Within PBEsol+DMFT, SrTiPt2 in Cmmm is found to have an electronic heat capacity coefficient γ of 8.176 mJ/(mol K²). Within PBEsol+DMFT, a (100)-oriented surface of Ca1 Fe1 Sn3 in I4mm, tetragonal (7.1 Å thick film) is found to have an electronic heat capacity coefficient γ of 40.400 mJ/(mol K²).